Calculated properties

| Crystal | Symmetry | System | Functional | Remark | Result | experiment |
|---|---|---|---|---|---|---|
| zirconium platinum silicide ZrPtSi | P-62m | - | DFT-r2SCAN | - | shear modulus (Hill average) 86.92 GPa; Young's modulus (Hill average) 226.6 GPa; elastic constant C11 300.3 GPa; elastic constant C12 144.2 GPa; elastic constant C13 136.1 GPa; elastic constant C33 297.4 GPa | - |
| K2CaCdBi2 | P-4m2 | - | DFT-PBEsol | - | highest zone-centre vibration of the computed cell 192.6 cm⁻¹ | - |
| calcium aluminum telluride CaAl2Te4 | P4/nbm | Mn incorporated on the Al sublattice, direct coordinates 0.75 0.25 0, Wyckoff symbol 2c | r²SCAN+rVV10 with HSE06 band edges | - | transition level above valence band (+1/0) 0.18 eV; transition level below conduction band (+1/0) 1.79 eV; transition level above valence band (0/-1) 0.57 eV; transition level below conduction band (0/-1) 1.40 eV | - |
| ScMgCu4Al2 | P4/mmm | - | DFT-r2SCAN | - | nearest neighbours (Cu–Al) 2.64 Å; nearest neighbours (Mg–Cu) 2.64 Å; nearest neighbours (Sc–Cu) 2.66 Å | - |
| C10H13NO | P21 | - | DFT-r2SCAN | - | r2SCAN gap without the coupling 4.16 eV | - |
| Cu1 H2 P1 Se4 | P1 | - | DFT-r2SCAN | - | nearest neighbours (H–Se) 1.48 Å; nearest neighbours (P–Se) 2.16 Å; nearest neighbours (Cu–Se) 2.39 Å | - |
| intermetallic Cr3Mn | Immm | - | DFT-r2SCAN | - | mean interband ε2 from 800 to 2500 nm 26 | - |
| intermetallic Sr3Ca2Bi3 | P63/mcm | - | r²SCAN+rVV10 | - | formation energy -1.06 eV/atom | - |
| hafnium monosulfide | P63/mmc | - | DFT-r2SCAN | - | absorption of a small sphere in water (400 to 700 nm) 16 μm²/μm³; absorption of a small sphere in water (700 to 1350 nm) 5.6 μm²/μm³ | - |
| intermetallic VPdIr2Pt2 | Cm | 2/2 superlattice | r²SCAN+SOC | - | density of states within about 0.4 eV of the Fermi level 1.021 states/eV per atom | - |
| cubic LaAlO3(110) deposited on orthorhombic Ca2GeO4(010) | - | - | r²SCAN+rVV10 | - | work of separation 1.72 J/m²; shortest distance across 2.00 Å; interface dipole 1.60 eV | - |
| indium gallium aluminum sulfide In2GaAlS4 | I-4 | - | DFT-HSE06 | - | computed least direct gap 2.38 eV; computed band gap with spin-orbit coupling 1.90 eV | - |
| ordered AlP0.25As0.75 | Pm | - | DFT-r2SCAN | without LO-TO splitting | highest zone-center phonon 412 cm-1 | - |
| barium manganese iron fluoride Ba7MnFe6F34 | C2/m | - | DFT-HSE06 | - | computed least direct gap 2.89 eV | - |
| As4 Hf1 Ni3 Pd1 Ti1 Zr1 | Pm | - | r²SCAN+SOC | The undoped crystal's own electrons and holes change the coefficient by 10 μV/K or more up to 10²⁰ per cm³ at 300 K, up to 10²¹ at 600 K and up to 10²¹ at 900 K, and the second set's often at heavier doping and lower temperature too. Those values, of which some even have their sign reversed, hang on the overlap, and on giving electrons and holes the same relaxation time. r2SCAN can close a real gap. HSE06 gives these bands no gap | undoped conductivity over relaxation time (third, 300 K) 6.9 ×10¹⁸ per Ω m s; undoped conductivity over relaxation time (third, 600 K) 10 ×10¹⁸ per Ω m s; undoped conductivity over relaxation time (third, 900 K) 13 ×10¹⁸ per Ω m s | - |
| sodium titanium tin chloride Na2TiSnCl8 | P2/m | - | r²SCAN+rVV10 | - | formation energy -1.77 eV/atom | - |
| cobalt indium aluminum oxide Co2InAlO6 | Fdd2 | - | r²SCAN+U | - | volume 10.2 Å³/atom | - |
| vanadium thallium fluoride VTl2F4 | I4/mmm | - | DFT-PBEsol | - | density of states within about 0.2 eV of the Fermi level 0.505 states/eV per atom; spin polarisation near the Fermi level 73.33 %; largest spin moment on one atom 2.073 μB | - |
| O5 Te1 Tl4 | P-1 | - | DFT-r2SCAN | - | volume 18.7 Å³/atom | - |
| intermetallic Hf4CoGa3 | Pmm2 | - | DFT-r2SCAN | - | magnetic moment 0.00 μB/atom | - |
| In2 S1 Se2 | Cc | (021) facet | r²SCAN+rVV10 | - | surface energy 0.58 J/m2 | - |
| Ca2MgAl2Si3O12 | P1 | - | r²SCAN shifted to the HSE06 gap | - | refractive index at long wavelengths 1.68; electronic permittivity 2.81; refractive index at 589 nm 1.69; birefringence at long wavelengths 0.028; birefringence at 589 nm 0.029; Abbe number 74 | CaMg0.5AlSi1.5O6 (alloy, clinopyroxene, C2/c): refractive index = 1.682 (at 589 nm, least principal value) |
| C13H19NO2 | P-1 | - | r²SCAN+rVV10 | - | hole mass (along a) 9.2 m_e; hole mass (along b) 24 m_e | - |
| intermetallic Ni14IrPt | Amm2 | - | DFT-r2SCAN | - | magnetic moment 0.69 μB/atom | - |